{"formula": "triclinic Lu₄Zr₃O₁₂", "sg": "P1̄, triclinic", "case": "600 K", "xc": "r2SCAN", "lattice thermal conductivity κL [W/m-K]": 2.7, "isotopically pure lattice thermal conductivity [W/m-K]": 2.7, "phonon thermal conductivity for a grain size of 100 nm [W/m-K]": 2.2, "lattice thermal diffusivity [mm²/s]": 0.89, "ρc_v [MJ/(m³ K)]": 3.04, "heat-capacity-weighted anharmonic linewidth-to-frequency ratio in percent": 5.4}
{"formula": "triclinic Ca₃Al₃N₅", "sg": "P1̄, triclinic", "case": "600 K", "xc": "r2SCAN", "lattice thermal conductivity κL [W/m-K]": 3.1, "isotopically pure lattice thermal conductivity [W/m-K]": 3.1, "phonon thermal conductivity for a grain size of 100 nm [W/m-K]": 2.6, "lattice thermal diffusivity [mm²/s]": 1.1, "ρc_v [MJ/(m³ K)]": 2.85, "heat-capacity-weighted anharmonic linewidth-to-frequency ratio in percent": 3.6}
{"formula": "trigonal Sc₂CF₂", "sg": "P3̄m1, trigonal", "case": "600 K", "xc": "r²SCAN+rVV10", "κL along a [W/m-K]": 6.3, "lattice thermal conductivity along the b axis [W/m-K]": 6.3, "c-axis phonon thermal conductivity kph [W/m-K]": 2.6}
{"formula": "Cs3Cr2Cl9", "sg": "P63/mmc", "case": "at 300 K", "xc": "r²SCAN+U+rVV10", "κL along a [W/m-K]": 0.76, "lattice thermal conductivity along the b axis [W/m-K]": 0.76, "c-axis phonon thermal conductivity kph [W/m-K]": 0.66}